Compound; Space group; Method; Remark; Result
Y3ScGaInN6; Cm; MACE-MPA-0 (machine-learned potential); -; cell volume (Z = 2) 315.3 Å³
tetragonal Nb-Mo-Co compound Nb2MoCo; P4/mmm; SCAN+rVV10; -; "cell volume 62.10 Å³; number of formula units Z 1"
monoclinic niobium tungsten sulfide (NbW3S8); C2/m; rVV10; -; cell volume (24 atoms) 453.3 Å³
NiSn; Pmmn; HSE03; -; "cell volume 65.91 Å³; number of formula units Z 2"
tetragonal calcium rhodium arsenide (CaRhAs); P42/mmc; r²SCAN-L; -; cell volume (6 atoms) 149.9 Å³
Ca2Al2O5; Fmmm; PBEsol; -; cell volume (72 atoms) 815.2 Å³
cubic magnesium germanide; -; LDA; -; "cell volume 250.7 Å³; number of atoms in the cell 12; volume per atom 20.89 Å³"
orthorhombic HgCdSeS; Pmm2; MACE-MPA-0+D3(BJ) (machine-learned potential); -; "cell volume 109.8 Å³; number of formula units Z 1"
MoSi2N4; P63/mmc; r²SCAN+rVV10; -; "cell volume (Z = 2) 142.5 Å³; volume per atom 10.18 Å³"
tetragonal CrTeO6; P4/mmm; r2SCAN; -; cell volume (8 atoms) 99.92 Å³
MnGe2; I4/mcm; PBEsol; -; cell volume (12 atoms) 169.1 Å³
tetragonal Ba13Sn8Si6As22; I-42m; r²SCAN+rVV10; -; "cell volume 2860 Å³; number of atoms in the cell 98"
orthorhombic Pd-Pt-Zn compound PdPt6Zn5; Immm; r2SCAN; -; cell volume (Z = 2) 344.2 Å³
tetragonal platinum tin antimonide (Pt5SnSb); P4/mmm; OFR2; -; "cell volume 121.9 Å³; number of atoms in the cell 7; volume per atom 17.42 Å³"
PbSiAs2; R3m; rVV10; -; "cell volume (hexagonal axes) 358.6 Å³; number of formula units Z 3"
monoclinic hafnium titanium platinum antimonide (Hf2Ti4PtSb); Pm; SG4; -; "cell volume 140.0 Å³; number of formula units Z 1"
monoclinic ordered In0.25Al0.75N; Cm; PBE; -; "cell volume 190.2 Å³; number of atoms in the cell 16"
hexagonal NaHCl2; P63/mmc; rev-vdW-DF2; -; cell volume (8 atoms) 189.1 Å³
tetragonal Hg2GeBi4; I4/mmm; r²SCAN+rVV10; -; cell volume (14 atoms) 409.5 Å³
Heusler Ni2HfAl; Fm-3m; r2SCAN; -; "cell volume 220.6 Å³; number of formula units Z 4"
ZrMnCoAl; F-43m; rSCAN; doubtful; "cell volume 243.9 Å³; number of atoms in the cell 16"
ScCo4Si2; P42/mnm; r2SCAN; -; "cell volume (Z = 2) 176.1 Å³; volume per atom 12.58 Å³"
rhombohedral Sc-Rh-Au-Cu compound Sc4Rh2AuCu; R-3m; PET-MAD-S 1.6 (machine-learned potential); -; "cell volume (hexagonal axes) 416.1 Å³; number of atoms in the cell 24"
In3AlP2Sb2; P3m1; MACE-MPA-0 (machine-learned potential); -; "cell volume 233.9 Å³; number of formula units Z 1"
monoclinic Ag2SiTe3; Cc; MACE-MPA-0 (machine-learned potential); -; cell volume (24 atoms) 754.0 Å³
orthorhombic KMn4AsSe3; Cmcm; r²SCAN+rVV10; -; "cell volume 845.3 Å³; number of atoms in the cell 36"
tetragonal Mg-Cu-Al compound MgCuAl; I4mm; PBEsol; -; "cell volume 93.75 Å³; number of atoms in the cell 6"
tetragonal Ca-Li compound CaLi2; I4/mmm; PBEsol; -; cell volume (6 atoms) 162.7 Å³
hexagonal nickel cadmium germanide (Ni4CdGe); P-6m2; PBEsol; -; "cell volume 73.79 Å³; number of atoms in the cell 6"
NaMnF3; Pm-3m; PBE; not the ground state; "cell volume (5 atoms) 73.66 Å³; volume per atom 14.73 Å³"
cubic Ba-Rh compound Ba2Rh; Fm-3m; r2SCAN; -; cell volume (Z = 4) 422.8 Å³
monoclinic Ag-In-Sn compound Ag10InSn; C2/m; vdW-DF3-opt2; -; "cell volume 429.4 Å³; number of formula units Z 2"